First-principles data

r²SCAN+U run on Cs2VF6 (space group Immm) finished: lattice vibrational entropy at 50 K = 57.6 J/(mol K), lattice vibrational entropy at 100 K = 126.9 J/(mol K), lattice vibrational entropy at 200 K = 229.5 J/(mol K), lattice vibrational entropy at 298 K = 303.3 J/(mol K), lattice vibrational entropy at 600 K = 448.2 J/(mol K), lattice vibrational entropy at 1000 K = 559.8 J/(mol K)
r2SCAN run on Pd₂Rh₄Zr₂B (space group I4/mmm, No. 139) finished: hull distance = 6 meV atom⁻¹, cohesive energy = 6.13 eV atom⁻¹, D(EF) = 0.48 per eV per atom, bare Sommerfeld coefficient = 10.17 mJ/(mol K²), theoretical density = 10.36 g cm⁻³
r2SCAN run on SrBa₂ (space group P3̄m1, No. 164) finished: hull distance = 3 meV atom⁻¹, cohesive energy = 1.97 eV atom⁻¹, D(EF) = 0.87 per eV per atom, bare Sommerfeld coefficient = 6.18 mJ/(mol K²), theoretical density = 3.19 g cm⁻³
r2SCAN run on PdAs2 (space group Pa-3) finished: hull distance = 0.0 meV atom⁻¹, cohesive energy = 3.63 eV atom⁻¹, D(EF) = 0.15 per eV per atom, bare Sommerfeld coefficient = 1.02 mJ/(mol K²), theoretical density = 7.77 g cm⁻³; vs expt.: density 7.935 g/cm³ (pyrite, 298 K)